Computed values

r²SCAN run on C3Mo2Sm2 (C2/m, monoclinic) finished: 11 component of the elastic stiffness tensor in Voigt notation = 287 GPa, 12 component of the elastic stiffness tensor in Voigt notation = 114 GPa, 13 component of the elastic stiffness tensor in Voigt notation = 107 GPa, 22 component of the elastic stiffness tensor in Voigt notation = 255 GPa, 23 component of the elastic stiffness tensor in Voigt notation = 93.0 GPa, 33 component of the elastic stiffness tensor in Voigt notation = 264 GPa
r2SCAN+U run on F6LiNiSc (P4_2nm, tetragonal) finished: depth of the other spin channel's band edge below the valence band maximum = 0.20 eV, energy of the other spin channel's band edge above the conduction band minimum = 0.80 eV
r2SCAN+rVV10 with HSE06 band edges run on cubic Mg2Ge(111) on a trigonal Pr2O3(0001) substrate (remark: 4f levels left out) finished: VBM of Mg2Ge relative to Pr2O3 = 3.51 eV, CBM of Mg2Ge relative to Pr2O3 = -1.27 eV
r²SCAN run on ScHf3Pt4 (Pm) finished: N(E_F) including spin-orbit coupling = 0.71 per eV per atom, spin-orbit-corrected cohesive energy E_coh = 6.55 eV per atom
r²SCAN run on ordered CaIn4.5Ga0.5 (P4/mmm, tetragonal) finished: compression modulus = 42 GPa
r²SCAN run on LaY2Ga4 (Immm) finished: real part ε_1 of the complex permittivity for 633 nm light = -1.4, imaginary part of the relative permittivity at 633 nm = 15
PBEsol+DMFT run on Ba2NbO4 (I4/mmm) finished: largest local d moment surviving at long times in the paramagnet = 0.377 μ_B, largest instantaneous d-shell magnetic moment = 1.484 μ_B, ratio of the quasiparticle effective mass to the band mass = 1.399
r2SCAN+rVV10 run on Br6KPbY (P-31c, trigonal) finished: Y-site V_zz = -0.044 ×10²¹ V/m², quadrupole asymmetry parameter for yttrium = 0.00, Br-site V_zz = -11.1 ×10²¹ V/m², quadrupole asymmetry parameter for bromine = 0.35, magnitude of e²qQ/h at the Br site = 82.9 MHz, maximum bromine nuclear quadrupole resonance (NQR) frequency = 42.3 MHz
r²SCAN run on Bi4Ti3O12 (Aea2) finished: electron effective mass for density of states calculations = 2.5 m_e, CB effective density of states at 300 K = 9.7e+19 cm⁻³, energy difference between the first and second conduction bands = 0.00 eV, hole mass = 1.8 m_e, density of states effective mass of holes = 2.1 m_e, N_v at 300 K = 7.7e+19 cm⁻³
r2SCAN+U run on CrFe2LuO6 (P1, triclinic) finished: theoretical density = 6.82 g/cc, energy relative to competing phases = 42 meV atom⁻¹
r2SCAN+rVV10 run on Br2Ga2S (P2_1/m, monoclinic) finished: band center ε_4p − E_VBM of occupied Br states = -2.64 eV
r2SCAN + SOC run on Ag2BiO3 (Pnn2), holes (remark: The undoped crystal's own electrons and holes change the coefficient by 10 μV/K or more up to 10¹⁹ per cm³ at 900 K, and the second set's often at heavier doping and lower temperature too. Those values hang on the gap, and on giving electrons and holes the same relaxation time. r2SCAN usually makes a gap too narrow. HSE06 gives these bands a gap of 1.50 eV) finished: S at carrier concentration 1e+18 cm⁻³ and T = 600 K = 636 μV K⁻¹, S at carrier concentration 1e+19 cm⁻³ and T = 600 K = 440 μV K⁻¹, S at carrier concentration 1e+20 cm⁻³ and T = 600 K = 251 μV K⁻¹, S at carrier concentration 1e+21 cm⁻³ and T = 600 K = 111 μV K⁻¹
PBEsol + SOC run on zirconium tin carbide MAX phase finished: a-axis resistivity at 300 K = 15 μΩ·cm, electrical resistivity along the c axis at 300 K = 29 μΩ·cm
r2SCAN + SOC run on CuPd6V2 (Fmmm, orthorhombic) finished: magnetocrystalline anisotropy energy per unit volume = 0.62 MJ/m³, MCA energy = 0.25 meV per magnetic atom
r²SCAN run on Ca4HfN4 (P-1, triclinic) finished: net magnetization = 0.00 μB per atom
r²SCAN run on Np3Se4 (I-43d, cubic) finished: theoretical density = 9.72 g/cc
r2SCAN+U shifted to the HSE06 gap run on CrHO8Se3 (P2_1/c, monoclinic) finished: direct absorption onset at α = 1 μm⁻¹ = 4.76 eV, calculated excess of the optical onset over the energy gap = 0.07 eV, direct-transition absorption coefficient α(589 nm) = 0.00 per μm, η_max of an ideal 0.5 μm thick solar cell (direct transitions only) = 0.0 %
AM05 run on ordered Hg0.2Zn0.8S (I-4m2, tetragonal) finished: hole eff. mass (directional harmonic avg.) = 0.346 m_e
r2SCAN with HSE06 band edges run on MgSiAsP (Cc), C on P's site, in the growth that favours it most finished: formation energy E_f of the defect with charge +1 for a Fermi level at the top of the valence band = 3.76 eV, formation energy E_f of the defect with charge 0 for a Fermi level at the top of the valence band = 2.98 eV, formation energy E_f of the defect with charge -1 for a Fermi level at the top of the valence band = 3.03 eV
r2SCAN+rVV10 with HSE06 band edges run on ClGaTe (Pnnm, orthorhombic), missing Cl atom finished: emission linewidth at 300 K for hole capture by the -1 charge state = 0.46 eV
HSE06 run on B2Eu2GeO8 (Pbcn, orthorhombic) finished: calculated minimum vertical gap between the valence and conduction bands = 3.14 eV
r2SCAN+rVV10 run on F3InSn (Cmcm, orthorhombic) finished: 11 component of the elastic stiffness tensor in Voigt notation = 97.5 GPa, 12 component of the elastic stiffness tensor in Voigt notation = 5.1 GPa, 13 component of the elastic stiffness tensor in Voigt notation = 19.1 GPa, 22 component of the elastic stiffness tensor in Voigt notation = 30.4 GPa, 23 component of the elastic stiffness tensor in Voigt notation = 2.0 GPa, 33 component of the elastic stiffness tensor in Voigt notation = 31.3 GPa
r2SCAN+D3(BJ) run on SSeZr (P3m1, trigonal), 3 GPa finished: average volume per atom = 22.4 Å³ per atom
PET-MAD-S 1.6 (machine-learned potential) run on Ag3I6Rb (Cmmm, orthorhombic) finished: ΔE_f = -0.62 eV per atom
r²SCAN run on Sc2GeSnO6 (R3) finished: theoretical density = 5.018 g/cc, mean nearest-neighbour distance = 2.070 Å, a = 5.410 Å, c = 14.77 Å, avg. NN distance at the Ge site (6 neighbors) = 2.402 Å
HSE06 run on Si0.3333O0.6667 glass, substitutional Ge impurity at the Si site (remark: this method failed its lab check; a learned potential made the glass; HSE06 spreads holes too much in silica) finished: site-to-site spread (1σ) of the (0/-1) transition level above the valence band maximum = 0.12 eV, site-to-site spread (1σ) of the (-1/-2) transition level above the valence band maximum = 0.49 eV, site-to-site spread (1σ) of the (0/-2) transition level above the valence band maximum = 0.28 eV
r²SCAN run on Ta4InSnC2 (P-6m2) finished: calculated energy band gap = 0.00 eV
r²SCAN run on Ir4MnRu (Pmmm, orthorhombic), Mössbauer hyperfine parameters of 193Ir finished: ⟨δ⟩ relative to Ir metal = 0.49 mm/s
HSEsol run on Ga16NiSe16Sr7Te16 (P2, monoclinic) finished: theoretical density = 5.23 g/cc, energy relative to competing phases = 47 meV atom⁻¹
MACE-MPA-0 (machine-learned potential) run on tetragonal BaNi2P4 finished: ΔE_f = -0.67 eV per atom
SCAN run on NaCl-type ytterbium monosulfide (remark: without LO-TO splitting) finished: maximum zone-center phonon frequency (no LO-TO splitting) = 232 1/cm [expt.: zone-centre TO phonon 199 cm⁻¹ (IR)]
HSE06 run on Pd6Pt2Rh (Immm, orthorhombic) finished: ΔE_f = 0.02 eV per atom